When L12 PdCu3 (at 300 K) is calculated with r2SCAN, the cubic force at classical thermal amplitudes (% of harmonic) is 19, the four-phonon scattering as a percentage of all scattering of heat-carrying phonons is 11 and the percentage of lattice thermal conductivity from wave-like tunnelling is 3. We ran r2SCAN on strontium tantalum gallium silicate (P321) (at 300 K) and found that its cubic force at classical thermal amplitudes (% of harmonic) is 15, its four-phonon scattering as a percentage of all scattering of heat-carrying phonons is 14 and its percentage of lattice thermal conductivity from wave-like tunnelling is 27. We ran r2SCAN+rVV10 on Cd5Se4S (P3m1) (at 300 K) and found that its cubic force at classical thermal amplitudes (% of harmonic) is 25 and its four-phonon scattering as a percentage of all scattering of heat-carrying phonons is 42. We ran r2SCAN+U on CaNiCoF6 (P42nm) (at 300 K) and found that its cubic force at classical thermal amplitudes (% of harmonic) is 23, its four-phonon scattering as a percentage of all scattering of heat-carrying phonons is 21 and its percentage of lattice thermal conductivity from wave-like tunnelling is 18. We ran r2SCAN+rVV10 on CsErSiS4 (P212121) (at 600 K) and found that its cubic force at classical thermal amplitudes (% of harmonic) is 24, its four-phonon scattering as a percentage of all scattering of heat-carrying phonons is 17 and its percentage of lattice thermal conductivity from wave-like tunnelling is 26. When manganese(II) hexacyanoosmate(II) (P-31m) (at 300 K) is calculated with r2SCAN, the cubic force at classical thermal amplitudes (% of harmonic) is 15. We ran r2SCAN+U on CrP3O9 (P21/c) (at 600 K) and found that its cubic force at classical thermal amplitudes (% of harmonic) is 18. We ran r2SCAN+U on Zn3CoFe8O16 (P-4m2) (at 600 K) and found that its cubic force at classical thermal amplitudes (% of harmonic) is 24, its four-phonon scattering as a percentage of all scattering of heat-carrying phonons is 9 and its percentage of lattice thermal conductivity from wave-like tunnelling is 8. We ran r2SCAN on NaGe2N3 (Cmc21) (at 300 K) and found that its cubic force at classical thermal amplitudes (% of harmonic) is 14, its four-phonon scattering as a percentage of all scattering of heat-carrying phonons is 6 and its percentage of lattice thermal conductivity from wave-like tunnelling is 1. When TmVO3 (Pnma) (at 600 K) is calculated with r2SCAN+U, the cubic force at classical thermal amplitudes (% of harmonic) is 21, the four-phonon scattering as a percentage of all scattering of heat-carrying phonons is 13 and the percentage of lattice thermal conductivity from wave-like tunnelling is 21. We ran r2SCAN on europium(II) tetraborate (Pmn21) (at 600 K) and found that its cubic force at classical thermal amplitudes (% of harmonic) is 15, its four-phonon scattering as a percentage of all scattering of heat-carrying phonons is 9 and its percentage of lattice thermal conductivity from wave-like tunnelling is 14. We ran r2SCAN on Mg2ZnMoN4 (I-42m) (at 300 K) and found that its cubic force at classical thermal amplitudes (% of harmonic) is 15, its four-phonon scattering as a percentage of all scattering of heat-carrying phonons is 4 and its percentage of lattice thermal conductivity from wave-like tunnelling is 1. We ran r2SCAN on Ti3GaC2 MAX phase (at 300 K) and found that its cubic force at classical thermal amplitudes (% of harmonic) is 12, its four-phonon scattering as a percentage of all scattering of heat-carrying phonons is 5 and its percentage of lattice thermal conductivity from wave-like tunnelling is 1. When LaCrO3 (Pnma) (at 600 K) is calculated with r2SCAN+U, the cubic force at classical thermal amplitudes (% of harmonic) is 19, the four-phonon scattering as a percentage of all scattering of heat-carrying phonons is 11 and the percentage of lattice thermal conductivity from wave-like tunnelling is 18. We ran r2SCAN on KLa2TaO6 (C2/m) (at 600 K) and found that its cubic force at classical thermal amplitudes (% of harmonic) is 21, its four-phonon scattering as a percentage of all scattering of heat-carrying phonons is 8 and its percentage of lattice thermal conductivity from wave-like tunnelling is 24. When lanthanum sulfofluoride (P4/nmm) (at 600 K) is calculated with r2SCAN, the cubic force at classical thermal amplitudes (% of harmonic) is 21, the four-phonon scattering as a percentage of all scattering of heat-carrying phonons is 9 and the percentage of lattice thermal conductivity from wave-like tunnelling is 10.